Computed values

1. MgVSiO4 in P4122: r²SCAN+U conventional cell volume (Z = 4) 271.3 Å³
2. RuMg2CaH8 in P-3m1: DFT (r2SCAN) unit cell volume 114.1 Å³, number of formula units Z 1
3. Zn8S3O2SeTe2 in Pmm2: DFT (PBEsol) unit-cell volume (Z = 1) 311.3 Å³
4. Ni21B6Sn2 in Fm-3m: DFT (PBE) cell volume (116 atoms) 1180 Å³
5. BaZnOS in Cmcm: vdW-DF2 volume of the conventional unit cell (16 atoms) 340.3 Å³
6. SnSiO4 in Cmmm: vdW-DF-cx unit cell volume 122.8 Å³, number of formula units Z 2, volume per atom 10.24 Å³
7. Ni5Co2Fe in Pbam: DFT (r2SCAN) cell volume V (16 atoms) 172.2 Å³
8. BeTe in P-3m1: HSE06+D3 unit cell volume (4 atoms) 93.59 Å³
9. Pb6Sn2Te3SSe4 in Cm: DFT (PBEsol) volume of the unit cell 937.6 Å³, number of formula units Z 2
10. Ir2Si3 in P6_3/mmc: OFR2 volume of the unit cell (Z = 2) 151.8 Å³, volume per atom 15.18 Å³
11. Ti6NiN7 in C2/m: DFT (r2SCAN) unit cell volume (Z = 2) 263.5 Å³
12. MgPd2Hf in P6_3/mmc: LAK unit cell volume 146.4 Å³, number of atoms in the cell 8
13. GaMnV6 in R-3m: DFT (r2SCAN) unit cell volume (hexagonal axes, Z = 3) 312.2 Å³, volume per atom 13.01 Å³
14. BiBaAg in P-6m2: DFT (PBEsol) volume of the conventional unit cell 98.05 Å³, number of formula units Z 1
15. Mn2LaBaS5 in P4/mmm: DFT (PBEsol) volume of the conventional unit cell (9 atoms) 192.7 Å³
16. InMnLiCl4 in P2_1/m: r²SCAN+U+rVV10 unit cell volume 334.3 Å³, number of atoms in the cell 14
17. HfRuIn5 in P4/mmm: DFT (PBEsol) volume of the conventional unit cell 147.6 Å³, number of formula units Z 1
18. InTa3Bi5 in P6/mmm: DFT (r2SCAN) cell volume V (Z = 1) 264.1 Å³, volume per atom 29.34 Å³
19. orthorhombic WP2: DFT (PBEsol) volume of the conventional unit cell (12 atoms) 173.7 Å³, volume per atom 14.48 Å³
20. ordered Sr2Al1.5Ga1.5 in Amm2: hybrid DFT (HSE06) cell volume V 587.5 Å³, number of atoms in the cell 20, volume per atom 29.38 Å³
21. NpNa3Sb3Se8 in R-3m: r²SCAN+rVV10 volume of the conventional unit cell (hexagonal axes) 1219 Å³, number of atoms in the cell 45
22. Al4Rh2Mn in P4/mmm: r²SCAN+rVV10 unit-cell volume 102.6 Å³, number of atoms in the cell 7
23. Ti4Ta2Si3C3 in C2/c: DFT (r2SCAN) cell volume 626.4 Å³, number of atoms in the cell 48
24. WSrO4 in P2_1/c: r²SCAN+rVV10 unit cell volume 368.4 Å³, number of atoms in the cell 24